r²SCAN+rVV10 run on triclinic C10H12CdN10O12 in P-1, no. 2 finished: energy spacing of the two uppermost valence bands = 0.20 eV
DFT-HSE06 run on AgNi(CO3)2 in C2/c finished: magnitude of the largest Ni magnetic moment within atomic spheres = 1.75 μ_B, magnitude of the largest Ag magnetic moment within atomic spheres = 0.48 μ_B
r²SCAN+U run on triclinic copper uranium fluoride CuUF6 in P-1, no. 2 finished: calculated direct band gap = 0.33 eV, calculated energy gap including spin-orbit interaction = 0.20 eV
DFT-r2SCAN run on Cd2Si2AsP3 in C2 finished: static εr = 12